Computed values

Within r2SCAN+U+rVV10, TlYCrBr6 (C2) is found to have a magnetization of 0.15 T.
Within DFT-r2SCAN, Ca5Ga2Al (I4/mcm) is found to have a magnetization of 0.006 T and an electron spin polarisation at εF of 9 %.
Within DFT-r2SCAN, MgFe2Pd9 (P4/mmm) is found to have a magnetization of 0.61 T and an electron spin polarisation at εF of -49 %.
Within DFT-r2SCAN, ordered Ba1.5Sr3.5Ga2 (C2/m) is found to have a magnetization of 0.038 T and an electron spin polarisation at εF of -76 %.
Within DFT-r2SCAN, Ag2Cr3TaS8 (P2221) is found to have a magnetization of 0.38 T and an electron spin polarisation at εF of 57 %.
CrPaF6 (I4/mmm) was studied in r2SCAN+U, where its magnetization equals 0.37 T.
Sr6Co3FeO12 (C2) was studied in r2SCAN+U, where its magnetization equals 0.53 T.
Within DFT-r2SCAN, Fe2Rh3Cu (P-3m1) is found to have a magnetization of 1.39 T and an electron spin polarisation at εF of -63 %.
Within DFT-r2SCAN, Rb3NaCa2F9 (P-3m1) is found to have a magnetization of 0.044 T and an electron spin polarisation at εF of -100 %.
Within r2SCAN+rVV10, CsCu2OsCl8 (C2/m) is found to have a magnetization of 0.11 T and an electron spin polarisation at εF of -100 %.
Within DFT-r2SCAN, PuF3 (P63/mmc) is found to have a magnetization of 1.12 T.
Y2CrZnAs2O2 (P-4m2) was studied in DFT-r2SCAN, where its magnetization equals 0.34 T and its electron spin polarisation at εF equals 100 %.
Within DFT-r2SCAN, Sc2Zr3C4 (C2/m) is found to have a magnetization of 0.045 T and an electron spin polarisation at εF of -40 %.
RbCuRhCl6 (C2) was studied in r2SCAN+U+rVV10, where its magnetization equals 0.048 T.
Within DFT-r2SCAN, Nb3Ru4Sn (Pmma) is found to have a magnetization of 0.070 T and an electron spin polarisation at εF of 13 %.
TiCrFe (Amm2) was studied in DFT-r2SCAN, where its magnetization equals 0.42 T and its electron spin polarisation at εF equals 24 %.